Formula	Space group	Theory	Result
CaOF	C2/m	HSE06	unit-cell volume (Z = 4) 158.3 Å³; volume per atom 13.19 Å³
GaAl3PAs3	Cm	r²SCAN	unit-cell volume 355.8 Å³; number of formula units Z 2
ZrAuSn	Pnma	r²SCAN	unit-cell volume 249.0 Å³; number of formula units Z 4
Y<sub>3</sub>Mg<sub>4</sub>Cu<sub>4</sub>	Immm	r²SCAN	unit-cell volume (Z = 2) 454.7 Å³
Na2BaNp2O7	I4/mmm	r2SCAN+U	unit-cell volume (Z = 2) 375.1 Å³
Y3GaC	Pm-3m	revPBE	unit-cell volume (5 atoms) 116.6 Å³
Ta3Cr	P4/mmm	OFR2	unit-cell volume (Z = 1) 64.76 Å³; volume per atom 16.19 Å³
NaSn2P2	P-3m1	r2SCAN+rVV10	unit-cell volume (5 atoms) 122.3 Å³
TiCoGa	P-62m	r²SCAN	unit-cell volume 121.0 Å³; number of formula units Z 3
ordered Ba₀.₅Sr₀.₅HfO₃	P4/mmm, #123	LDA	unit-cell volume (10 atoms) 137.3 Å³
ScPtPd2	P4/mmm	r²SCAN	unit-cell volume (Z = 1) 62.81 Å³
LaCuF<sub>5</sub>	C2/c	r2SCAN+U	unit-cell volume 452.5 Å³; number of formula units Z 4